Calculations on orthorhombic strontium hafnate (Pnma, No. 62) with HSE06+D3 yield a cell volume V (Z = 4) of 266.6 Å³ and a volume per atom of 13.33 Å³.